Simulation summary

Within DFT (LDA), NaCl-type neptunium monotelluride is found to have a cell volume V (Z = 4) of 220.4 Å³. BaPbAsCl [Pmm2] was studied in rVV10, where its cell volume V equals 133.0 Å³ and its number of atoms in the cell equals 4. Within r2SCANh, GdAg2 [I4/mmm, No. 139] is found to have a unit cell volume of 130.9 Å³ and a number of atoms in the cell of 6. Ca4Nb6O19 [I23, No. 197] was studied in r2SCAN+rVV10, where its cell volume (58 atoms) equals 780.1 Å³. NbMo [Imm2, No. 44] was studied in DFT (LDA), where its unit-cell volume (Z = 8) equals 257.2 Å³ and its volume per atom equals 16.07 Å³. tellurium dioxide [Pnma, No. 62] was studied in r2SCAN+D4, where its volume of the unit cell equals 172.3 Å³ and its number of atoms in the cell equals 12. Within DFT-PBEsol, AgBaIrH6 [F-43m, No. 216] is found to have a volume of the unit cell of 418.2 Å³ and a number of formula units Z of 4. Within DFT-PBEsol, Cs2TaNbO6 [P4/mmm, No. 123] is found to have a unit-cell volume of 137.7 Å³ and a number of formula units Z of 1. Within DFT-PBE, NbZr2O6 [I4/mmm] is found to have a volume of the conventional unit cell of 198.1 Å³ and a number of formula units Z of 2. Within DFT-PBEsol, CaAu3Ga [I4mm, No. 107] is found to have a volume of the unit cell (Z = 2) of 204.5 Å³ and a volume per atom of 20.45 Å³. Within DFT-PBE, Sc2AlN3 [Immm] is found to have a cell volume of 126.6 Å³ and a number of formula units Z of 2. Within PET-MAD-S 1.6 (machine-learned potential), ZnGePAs [Cc, No. 9] is found to have a unit-cell volume of 339.9 Å³ and a number of atoms in the cell of 16.